Compound	Symmetry	Functional	Cross-section at the first peak of the N K edge by the Bethe-Salpeter equation [Mb]
NH₃OF₄	R3	the Bethe-Salpeter equation for an X-ray absorption spectrum (on r2SCAN's bands)	17.405